Computed values

With PET-OMAD-S (machine-learned potential), we obtain for In2MoO6 (I-42m) a bulk modulus of 141 GPa. With r2SCAN, we obtain for NbAsO4 (P-1) a bulk modulus of 44 GPa.